First-principles data

* monoclinic N2S3O (Cc): HSE06+D3(BJ) cell volume V (24 atoms) 436.3 Å³
* ilmenite-type MgSiO3: r2SCAN cell volume V (hexagonal axes, Z = 6) 262.3 Å³
* cubic Sc2AgIn (Fm-3m): r2SCAN+SOC cell volume V (16 atoms) 340.2 Å³
* monoclinic In5GaP4Sb2 (Cm): r2SCAN cell volume V (24 atoms) 662.6 Å³
* tetragonal Ba2CuWO6 (I4/mmm): PBEsol cell volume V 264.8 Å³, number of atoms in the cell 20
* AgAl3 (Pm-3m): r2SCAN cell volume V 65.96 Å³, number of atoms in the cell 4, volume per atom 16.49 Å³
* trigonal MgBeZn4S6 (P3m1): MS0 cell volume V 231.2 Å³, number of atoms in the cell 12
* triclinic CH4O2Se (P-1): revPBE+D3 cell volume V 166.6 Å³, number of atoms in the cell 16